We ran r²SCAN on ordered Hf₀.₅Ti₀.₅B₂ [Immm] and found that its unit cell volume is 111.0 Å³ and its number of atoms in the cell is 12.
When Ag₂AlGaO₄ [R-3m] is calculated with LDA, the cell volume V (hexagonal axes) is 266.3 Å³ and the number of formula units Z is 3.
We ran HSE06+D3(BJ) on ordered In₂S₀.₅Se₁.₅Te [R3m] and found that its unit cell volume (hexagonal axes) is 758.0 Å³ and its number of atoms in the cell is 30.
We ran r²SCAN on Y₁₁ThTa₃TcO₂₈ [P2] and found that its unit cell volume is 584.3 Å³, its number of atoms in the cell is 44 and its volume per atom is 13.28 Å³.
We ran r2SCAN+SOC on NaMgCuSe₂ [P2/c] and found that its cell volume (Z = 2) is 235.6 Å³ and its volume per atom is 23.56 Å³.
We ran GGA-PBEsol on CaAuInGa [Cmc2₁] and found that its volume of the conventional unit cell (Z = 4) is 338.4 Å³.
We ran rev-vdW-DF2 on ordered Ta₀.₅Nb₀.₅SiAs [P4mm] and found that its unit cell volume is 98.24 Å³ and its number of atoms in the cell is 6.
When MgAgGaSe₃ [Cm] is calculated with optPBE-vdW, the cell volume is 317.7 Å³, the number of atoms in the cell is 12 and the volume per atom is 26.47 Å³.
When LiCl₂ [P4₂/mnm] is calculated with r2SCAN+rVV10, the volume of the conventional unit cell is 134.6 Å³ and the number of atoms in the cell is 6.
When Fe₂CoPd₃Ni₂ [Amm2] is calculated with GGA-PBEsol, the cell volume (16 atoms) is 197.8 Å³ and the volume per atom is 12.36 Å³.
We ran MACE-MPA-0 (machine-learned potential) on NdNiAuSi₃ [P-6m2] and found that its unit-cell volume (Z = 1) is 102.6 Å³.
When Ca₃Pd [Cmcm] is calculated with r²SCAN, the unit cell volume (Z = 4) is 506.7 Å³.